| Formula | Space group | Case | Method | Remark | (2+/3+) defect level above the top of the valence band [eV] | (2+/3+) defect level below the bottom of the conduction band [eV] | (+/2+) defect level above the top of the valence band [eV] | (+/2+) defect level below the bottom of the conduction band [eV] | (0/+) defect level above the top of the valence band [eV] | (0/+) defect level below the bottom of the conduction band [eV] |
|---|---|---|---|---|---|---|---|---|---|---|
| Ga₇BN₈ | Cm | interstitial gallium (Gaᵢ) | r2SCAN with HSE06 band edges | further charges may be stable | 2.55 | 0.84 | 3.17 | 0.23 | 3.37 | 0.03 |